| crystal | space group | case | functional | remark | result |
|---|---|---|---|---|---|
| Cu2MgGeSe4 | I-4 | - | r2SCAN | - | ΔEf -0.57 eV per atom |
| MnNbO4 | C2/m | at 300 K | r2SCAN+U | - | 100 × F_cubic/F_harmonic at classical thermal displacements 15; Γ_4ph as a percentage of Γ_total for heat-carrying phonons 5; percentage contribution of tunneling to thermal conductivity 6 |
| diamond cubic elemental silicon | - | carbon–platinum defect pair (C_i–Pt_Si) | HSE06 | Pt_Si–C_i can rearrange into a lower defect | μ_spin(q = +1) 1 μB; μ_spin(q = -1) 1 μB |
| FePd5Pt6 | Cmmm | - | r2SCAN | - | Fermi-level DOS including spin-orbit effects 1.02 per eV per atom |